MACE-MPA-0 (machine-learned potential) predicts that O₆Pb₂Zr (C222) has a cell volume (Z = 2) of 486.8 Å³.

r²SCAN+rVV10 gives Ag₂InS₄Sc (I4̄) a unit cell volume (Z = 2) of 385.0 Å³.

r²SCAN predicts that AlBa₂FO₃ (P4/nmm) has a cell volume of 211.3 Å³ and a number of formula units Z of 2.

GGA-PBE gives zinc telluride (P6₃mc) a volume of the conventional unit cell (Z = 10) of 590.6 Å³ and a volume per atom of 29.53 Å³.

GGA-PBEsol gives Al₂NiRh (P4/mmm) a unit cell volume of 49.90 Å³ and a number of atoms in the cell of 4.

SevenNet-l3i5+D3(BJ) (machine-learned potential) gives Se₂Te (R3̄m) (remark: doubtful: it relaxed to a cell whose proportions differ from the given one's by over 8%) a volume of the conventional unit cell (hexagonal axes, Z = 6) of 459.4 Å³.

r²SCAN gives O₈SiSn₃ (P2) a unit-cell volume (12 atoms) of 128.7 Å³.

r²SCAN+rVV10 predicts that vanadyl arsenate (Cc) has a volume of the conventional unit cell of 339.4 Å³ and a number of formula units Z of 4.

r²SCANh predicts that AlH₆KMg (P3̄1c) has a volume of the unit cell (18 atoms) of 235.1 Å³.

r²SCAN predicts that scandium sesquisulfide (P1̄) has a unit cell volume of 425.6 Å³ and a number of atoms in the cell of 20.

GGA-PBEsol gives bct tin (I4/mmm) a conventional cell volume of 52.23 Å³ and a number of atoms in the cell of 2.

r²SCAN gives Ga5Ge2 (Cmce) a unit-cell volume (Z = 8) of 1135 Å³ and a volume per atom of 20.27 Å³.

GGA-PBEsol gives Co₄Ga₂MgV (P4/mmm) a unit cell volume (8 atoms) of 94.50 Å³.

BEEF-vdW predicts that Al₃GaN₄ (Pmn2₁) has a volume of the unit cell of 175.2 Å³ and a number of atoms in the cell of 16.

HSE predicts that disodium tellurite (P2₁/c) has a cell volume V of 351.6 Å³ and a number of formula units Z of 4.

Stillinger-Weber (force field) predicts that Cd2Zn8TeS5Se4 (Pm) has a unit cell volume of 456.8 Å³ and a number of formula units Z of 1.

LDA predicts that Al₅AsNP₃ (Imm2) has a unit-cell volume (Z = 2) of 358.2 Å³.

rev-vdW-DF2 gives Hf₂Si₄TaV (Pmmm) a unit-cell volume (8 atoms) of 127.7 Å³.

PBEsol+U predicts that Ag₂BaO₂ (I4₁/amd) has a unit cell volume of 359.2 Å³, a number of atoms in the cell of 20 and a volume per atom of 17.96 Å³.

r²SCAN+rVV10 predicts that As₂BrCd₄I (I4̄2m) has a cell volume V (16 atoms) of 506.9 Å³.

GGA-PBEsol gives GaMgPt (I4mm) a cell volume (6 atoms) of 93.78 Å³ and a volume per atom of 15.63 Å³.

r²SCAN predicts that OsSi2 (C2/m) has a unit-cell volume of 169.7 Å³ and a number of formula units Z of 4.

PET-OMAD-S (machine-learned potential) predicts that CGe13Si2 (P3m1) has a volume of the unit cell of 335.4 Å³ and a number of formula units Z of 1.

LDA predicts that Li₂NaO₉Ta₃ (P3̄m1) has a cell volume V (15 atoms) of 181.3 Å³ and a volume per atom of 12.09 Å³.

GGA-PBEsol gives MnNiAl2 (P4/mmm) a unit cell volume of 48.66 Å³ and a number of atoms in the cell of 4.

MACE-MPA-0 (machine-learned potential) gives AsO₄Sn (I4̄m2) a cell volume V (12 atoms) of 161.0 Å³.

revPBE predicts that parawollastonite-type cadmium metasilicate has a cell volume (60 atoms) of 819.0 Å³ and a volume per atom of 13.65 Å³.

GGA-PBEsol gives Ru3Rh (P-6m2) a unit cell volume (Z = 1) of 53.16 Å³.

r²SCAN+rVV10 gives Al2S2IBr (Cm) a conventional cell volume of 338.6 Å³, a number of formula units Z of 2 and a volume per atom of 28.22 Å³.

GGA-PBEsol gives YZr8Al2Pb4N4 (Pm) a cell volume (Z = 1) of 365.9 Å³ and a volume per atom of 19.26 Å³.

r²SCAN gives As₂Eu₄O (I4/mmm) a unit-cell volume of 357.7 Å³ and a number of atoms in the cell of 14.

GGA-PBEsol predicts that Sc4Ru3Sn (Im-3m) has a cell volume (Z = 2) of 274.4 Å³.